Simulation summary

Li2SrPaBr8 (P-1) by HSE → calculated least direct gap 3.26 eV
Bi2Mg10Te7 (C2) by HSE → calculated least direct gap 2.21 eV
Cu2ZnO4 (I41/a) by HSE → calculated least direct gap 2.04 eV, calculated band gap with spin-orbit coupling 1.69 eV
BaNi3(CO3)4 (R32) by r2SCAN+U → calculated least direct gap 3.61 eV
La2AgSbS5 (Cmc21) by HSE → calculated least direct gap 1.03 eV, calculated band gap with spin-orbit coupling 0.81 eV, calculated least direct gap with spin-orbit coupling 1.01 eV
Mn(NH2SO3)2·4H2O (P21/c) by HSE → calculated least direct gap 5.65 eV
La2MgMnO6 (R-3) by HSE → calculated least direct gap 4.22 eV, calculated band gap with spin-orbit coupling 4.07 eV
Sr4BiS2 (Cmcm) by HSE → calculated least direct gap 0.72 eV, calculated band gap with spin-orbit coupling 0.59 eV
CaBi4Si3O13 (P63) by HSE → calculated least direct gap 4.89 eV, calculated band gap with spin-orbit coupling 4.02 eV, calculated least direct gap with spin-orbit coupling 4.10 eV
Na7AgTe4 (P42/nmc) by HSE → calculated least direct gap 2.52 eV, calculated band gap with spin-orbit coupling 2.28 eV
Li4CrVO6 (C2) by HSE → calculated least direct gap 2.49 eV
NaYSe2 (R-3m) by HSE → calculated least direct gap 3.74 eV, calculated band gap with spin-orbit coupling 2.53 eV, calculated least direct gap with spin-orbit coupling 3.62 eV
Na2USiO6 (I41/acd) by HSE → calculated least direct gap 4.06 eV, calculated band gap with spin-orbit coupling 3.81 eV, calculated least direct gap with spin-orbit coupling 3.81 eV
Fr2KCeF6 (Fm-3m) by HSE → calculated least direct gap 3.40 eV
WO3 (R3c) by HSE → calculated least direct gap 3.66 eV, calculated band gap with spin-orbit coupling 3.53 eV [experiment: WO3 (P21/c): smallest direct gap = 3.5 eV (direct optical gap, photoelectrochemical), band gap = 2.7 eV (n-type)]
Bi2Se2Cl7 (P4/n) by HSE → calculated least direct gap 2.25 eV, calculated band gap with spin-orbit coupling 2.15 eV, calculated least direct gap with spin-orbit coupling 2.20 eV
Al2AsP (P-4m2) by r2SCANh → calculated least direct gap 2.28 eV, density 3.08 g/cm³, energy above competing phases 8 meV/atom
CuCoO2 (C2/m) by r2SCAN+U → calculated least direct gap 1.65 eV
CsNaB2Br8 (P-3) by r2SCAN+rVV10 → calculated least direct gap 5.24 eV
CaAs2O6 (P-31m) by HSE → calculated least direct gap 6.02 eV, calculated band gap with spin-orbit coupling 5.71 eV
ordered KSe0.5S2.5 (P1) by HSE → calculated least direct gap 2.33 eV, calculated band gap with spin-orbit coupling 2.12 eV
Na3IrH6 (Pnma) by r²SCAN → calculated least direct gap 3.68 eV, calculated band gap with spin-orbit coupling 3.34 eV
Ag2BeGeTe4 (I-42m) by HSE → calculated least direct gap 0.26 eV, density 5.82 g/cm³, energy above competing phases 50 meV/atom
LiSrGdS3 (C2/m) by HSE → calculated least direct gap 2.74 eV